Calculated properties

Calculations on Ir2FeSr7O12 [R32, No. 155] with PBE+U (remark: another spin order may be lower) yield a net magnetic moment of 4.07 μB per formula unit.

With PBEsol, we obtain for RhO2 [P42/mnm] a net magnetic moment of 0.00 μB per formula unit.

Calculations on MnPdLaGe2 [I-4m2, No. 119] with PBEsol yield a net magnetic moment of 3.67 μB per formula unit.

Calculations on Pd3Co2 [R-3m, No. 166] with N12 yield a net magnetic moment of 4.25 μB per formula unit.

With r2SCAN, we obtain for TaSnLuO6 [P21/c, No. 14] a net magnetic moment of 0.00 μB per formula unit.

Calculations on CuNiS2 [Cmc21] with r2SCAN yield a net magnetic moment of 0.00 μB per formula unit.

Calculations on K2Lu3O13P3 [P63/m, No. 176] with r2SCAN yield a net magnetic moment of 0.00 μB per formula unit.

With r2SCAN, we obtain for OsTi15Hf8O48 [P1, No. 1] (remark: the magnetic order is undecided) a net magnetic moment of 2.00 μB per formula unit.

With r²SCAN+rVV10, we obtain for HgCeCsBr6 [P312, No. 149] a net magnetic moment of 1.00 μB per formula unit.

Calculations on GaONH2 [P2, No. 3] with r²SCAN+rVV10 yield a net magnetic moment of 0.00 μB per formula unit.

Calculations on AlPd [Pnma, No. 62] with r2SCAN yield a net magnetic moment of 0.00 μB per formula unit.

Calculations on Ca2FeIrO6 [C2/m] with r²SCAN+U yield a net magnetic moment of 7.0 μB per formula unit.

Calculations on Ti15Sr16PoO48 [P-1, No. 2] with HSE06 yield a net magnetic moment of 0.00 μB per formula unit.

Calculations on antifluorite ReK2Cl6 [Fm-3m, No. 225] with HSE06 (remark: not the ground state) yield a net magnetic moment of 3.00 μB per formula unit.

Calculations on MnCoPtNi [Pmmm] with PBE (remark: another spin order may be lower) yield a net magnetic moment of 4.45 μB per formula unit.

With r2SCAN, we obtain for Pb3In3Sc2 [Pmmm, No. 47] a net magnetic moment of 0.00 μB per formula unit.